{"formula": "monoclinic Pd₇Cu₂", "sg": "C2/m", "xc": "MACE-MPA-0 (machine-learned potential)", "mean atomic volume [Å3/atom]": 14.8}
{"formula": "cubic Sc₃ZrN₄", "sg": "Pm3̄m", "case": "spin-orbit: if heavy", "xc": "r2SCAN with the coupling to phonons", "electronic heat capacity coefficient calculated with r2SCAN, after any correction for spin-orbit interaction [mJ/(mol K²)]": 3.15}
{"formula": "triclinic KMn₈O₁₆", "sg": "P1̄", "xc": "r2SCAN+U", "DOS at the Fermi level [per eV per atom]": 0.19}
{"formula": "tetragonal BaAuGa₃", "sg": "I4mm", "xc": "PET-OMat-S (machine-learned potential)", "softest optical mode frequency at q = 0 (negative if unstable) [1/cm]": 60.74}
{"formula": "monoclinic Rb₂ThPuSe₄", "sg": "P2/m", "xc": "r2SCAN+rVV10", "ρ × λ (worst axis) [×10⁻¹⁶ Ω m²]": 812}
{"formula": "orthorhombic FePdPt₂O₆", "sg": "Cmmm", "xc": "r2SCAN+U", "bulk elastic modulus [GPa]": 215}
{"formula": "hexagonal Sr₂Ag₇Al₁₂", "sg": "P6̄", "xc": "r2SCAN meta-GGA", "width of the hyperbolic region [eV]": 0.00, "average interband ε₂ between 800 and 2500 nm": 56}
{"formula": "Sb₂₇Ge₁₇Se₅₆ glass", "xc": "r2SCAN+rVV10", "remark": "a learned potential made the glass; this method failed its lab check; its conductivities tend to be low", "Allen–Feldman (AF) thermal conductivity at room temperature [W/mK]": 0.158, "thermal diffusivity κ/(ρc) at room temperature [mm²/s]": 0.118}
{"formula": "orthorhombic Ce₂PuS₆", "sg": "Immm", "xc": "HSE06 hybrid DFT", "calculated Eg [eV]": 1.36}
{"formula": "half-Heusler YNiBi", "xc": "DFT (PBEsol)", "Voigt–Reuss–Hill shear modulus [GPa]": 55.16, "Young's modulus (Voigt–Reuss–Hill average) [GPa]": 137.5, "elastic stiffness c11 [GPa]": 184.8, "elastic stiffness c12 [GPa]": 43.19, "elastic stiffness c44 [GPa]": 46.63}
{"formula": "Mg3HgSe4", "sg": "P-43m", "case": "interstitial Se, in the growth that favours it most", "xc": "r2SCAN+rVV10 with HSE06 band edges", "formation energy at the VBM for charge state +4 [eV]": 1.12, "formation energy at the VBM for charge state +3 [eV]": 0.92, "formation energy at the VBM for charge state +2 [eV]": 0.59, "formation energy at the VBM for charge state +1 [eV]": 0.97, "formation energy at the VBM for charge state 0 [eV]": 1.50, "formation energy at the VBM for charge state -1 [eV]": 4.41}
{"formula": "monoclinic Ti₄Mn₂In₅", "sg": "P2/m", "xc": "r2SCAN meta-GGA", "main component Vzz of the EFG tensor at Mn [×10²¹ V/m²]": -4.75, "Mn quadrupolar asymmetry parameter ηQ": 0.02, "magnitude of the Mn quadrupole coupling constant [MHz]": 37.9, "highest NQR transition frequency for Mn [MHz]": 11.4}